First-principles data

crystal  symmetry  theory  result
trigonal SrV2F6  P-31m, trigonal  r2SCAN+U  1D u_rms(Sr) at 0 K 0.042 Å; 1D u_rms(V) at 0 K 0.045 Å; 1D u_rms(F) at 0 K 0.068 Å
orthorhombic CdSO4  Cmcm, orthorhombic  r2SCAN meta-GGA  1D u_rms(Cd) at 0 K 0.042 Å; 1D u_rms(S) at 0 K 0.043 Å; 1D u_rms(O) at 0 K 0.064 Å
tetragonal RbAuF4  I4/mcm, tetragonal  r2SCAN meta-GGA  1D u_rms(Rb) at 0 K 0.053 Å; 1D u_rms(Au) at 0 K 0.040 Å; 1D u_rms(F) at 0 K 0.082 Å
wurtzite-derived Mg2PN3  -  r2SCAN meta-GGA  1D u_rms(Mg) at 0 K 0.050 Å; 1D u_rms(P) at 0 K 0.037 Å; 1D u_rms(N) at 0 K 0.051 Å
CuMgO2  I41/amd  r2SCAN meta-GGA  1D u_rms(Cu) at 0 K 0.039 Å; 1D u_rms(Mg) at 0 K 0.049 Å; 1D u_rms(O) at 0 K 0.053 Å
TaS3  P21/m  r2SCAN+rVV10  1D u_rms(Ta) at 0 K 0.029 Å; 1D u_rms(S) at 0 K 0.047 Å
Ba2As2O5  P21/c  r2SCAN meta-GGA  1D u_rms(Ba) at 0 K 0.039 Å; 1D u_rms(As) at 0 K 0.042 Å; 1D u_rms(O) at 0 K 0.068 Å
orthorhombic Ba2GeO4  Pnma, orthorhombic  r2SCAN meta-GGA  1D u_rms(Ba) at 0 K 0.041 Å; 1D u_rms(Ge) at 0 K 0.038 Å; 1D u_rms(O) at 0 K 0.064 Å